First-principles data

Task: estimate the DFT-r2SCAN result for MgWRh₂ [Cmmm].
Answer: conventional cell volume 118.1 Å³ and number of formula units Z 2